First-principles data

orthorhombic TiIr (space group Cmcm) was studied in SevenNet-l3i5 (machine-learned potential), where its volume of the conventional unit cell equals 242.4 Å³ and its number of formula units Z equals 8. orthorhombic WAl₆ (space group Cmcm) was studied in r2SCAN, where its unit-cell volume (28 atoms) equals 468.2 Å³ and its volume per atom equals 16.72 Å³. Within r2SCAN, tetragonal Cu₂InGaS₄ (space group I4̄) is found to have a volume of the unit cell of 317.8 Å³ and a number of formula units Z of 2. Within r2SCAN+rVV10, trigonal InGeCrF₆ (space group P3) (remark: doubtful) is found to have a cell volume V of 142.9 Å³ and a number of formula units Z of 1. orthorhombic Sc₄P₃S (space group Cmmm) was studied in r2SCAN, where its volume of the unit cell equals 296.3 Å³ and its number of atoms in the cell equals 16. Within r2SCANh, MgZnSe2 (space group I-42d) is found to have a unit cell volume of 390.7 Å³ and a number of formula units Z of 4. tetragonal ordered Hf₀.₇₅Zr₀.₂₅O₂ (space group I4̄2m) was studied in MACE-MPA-0 (machine-learned potential), where its cell volume V (24 atoms) equals 273.7 Å³ and its volume per atom equals 11.40 Å³. Within SCAN, olivine cadmium orthogermanate is found to have a conventional cell volume (Z = 4) of 383.9 Å³.